Simulation summary

diamond-cubic Ge (space group Fd-3m) by GFN1-xTB (tight binding) -> unit cell volume 195.0 Å³, number of atoms in the cell 8
FeMnNi2 (space group Pmmm) by MEAM (force field) (remark: not the ground state) -> unit cell volume (4 atoms) 46.40 Å³
MoS8WZr2 (space group Pm) by PBE+D3(BJ) -> cell volume V 227.5 Å³, number of formula units Z 1, volume per atom 18.96 Å³
Mo2N3V (space group Cmc21) by MACE-MPA-0 (machine-learned potential) -> cell volume (24 atoms) 231.6 Å³
SiC (space group Pnnm) by PET-OMAD-S (machine-learned potential) -> unit cell volume (8 atoms) 86.27 Å³
PPd2Sn (space group Pnma) by DFT (PBEsol) -> unit cell volume 277.9 Å³, number of atoms in the cell 16, volume per atom 17.37 Å³
BCr2LiO8 (space group P-4) by DFT (r2SCAN) -> cell volume V 175.7 Å³, number of formula units Z 1
ordered Mo0.5W0.5O2 (space group Cmmm) by DFT (PBEsol) -> unit cell volume 131.0 Å³, number of atoms in the cell 12, volume per atom 10.92 Å³
Pd9AuSn2 (space group P4/mmm) by DFT (PBEsol) -> unit cell volume (12 atoms) 186.1 Å³
Tm3AlS6 (space group R3) by DFT (r2SCAN) -> volume of the unit cell (hexagonal axes) 703.5 Å³, number of atoms in the cell 30
ordered Mg0.375Zn0.625O (space group P3m1) by r2SCAN+rVV10 -> unit cell volume 187.4 Å³, number of atoms in the cell 16
Mn2Nb4Si5 (space group Ibam) by DFT (r2SCAN) -> unit cell volume 636.7 Å³, number of formula units Z 4
CFKO3Pb (space group P-6m2) by DFT (PBE) -> volume of the conventional unit cell (Z = 1) 121.4 Å³
ordered In0.875Al0.125P0.875As0.125 (space group Pm) by DFT (PBEsol) -> unit-cell volume (16 atoms) 400.8 Å³
CrTa7 (space group Pmmm) by DFT (r2SCAN) -> unit cell volume (Z = 1) 138.3 Å³
Na2O8TeTi2 (space group C2/m) by r2SCAN+rVV10 -> conventional cell volume (Z = 6) 988.3 Å³